Zr4FeSi (space group P4/mcc, #124) by DFT-r2SCAN → bulk resistivity times mean free path along the axis where the product is largest 37.3 ×10⁻¹⁶ Ω m², degree of transport spin polarisation 8 %
LaMnFeSi2 (space group I-4m2) by DFT-r2SCAN → bulk resistivity times mean free path along the axis where the product is largest 108 ×10⁻¹⁶ Ω m²
Sr3ZnRhO6 (space group R-3c) by DFT-r2SCAN → bulk resistivity times mean free path along the axis where the product is largest 170 ×10⁻¹⁶ Ω m², degree of transport spin polarisation -100 %
Ca2Ag2Si (space group Immm, #71) by DFT-r2SCAN → bulk resistivity times mean free path along the axis where the product is largest 48.1 ×10⁻¹⁶ Ω m²
Sc4AgAuGa2 (space group R-3m) by DFT-r2SCAN → bulk resistivity times mean free path along the axis where the product is largest 17.1 ×10⁻¹⁶ Ω m²
Ti6RuTe2 (space group P-62m, #189) by DFT-r2SCAN → bulk resistivity times mean free path along the axis where the product is largest 36.9 ×10⁻¹⁶ Ω m²
Zr5Ga2Si2 (space group Cmce, #64) by DFT-r2SCAN → bulk resistivity times mean free path along the axis where the product is largest 46.6 ×10⁻¹⁶ Ω m²
HfZrBiP (space group P-6m2, #187) by DFT-r2SCAN → bulk resistivity times mean free path along the axis where the product is largest 51.5 ×10⁻¹⁶ Ω m²
CuAg6Zn5 (space group Immm, #71) by DFT-r2SCAN → bulk resistivity times mean free path along the axis where the product is largest 9.72 ×10⁻¹⁶ Ω m²
Zn17In2 (space group R-3m, #166) by DFT-r2SCAN → bulk resistivity times mean free path along the axis where the product is largest 12.4 ×10⁻¹⁶ Ω m²
Ce2C2Cl (space group C2/c) by DFT-r2SCAN → bulk resistivity times mean free path along the axis where the product is largest 626 ×10⁻¹⁶ Ω m²
TiRhSi (space group Pnma, #62) by DFT-r2SCAN → bulk resistivity times mean free path along the axis where the product is largest 22.0 ×10⁻¹⁶ Ω m²
IrPt2B2 (space group C2/m, #12) by DFT-r2SCAN → bulk resistivity times mean free path along the axis where the product is largest 20.5 ×10⁻¹⁶ Ω m²
TbNiGa2 (space group Cmcm, #63) by DFT-r2SCAN → bulk resistivity times mean free path along the axis where the product is largest 25.5 ×10⁻¹⁶ Ω m²
Ni4Si (space group I4/m, #87) by DFT-r2SCAN → bulk resistivity times mean free path along the axis where the product is largest 8.84 ×10⁻¹⁶ Ω m²
MgTi3Zn4 (space group Pmmm, #47) by DFT-r2SCAN → bulk resistivity times mean free path along the axis where the product is largest 68.7 ×10⁻¹⁶ Ω m²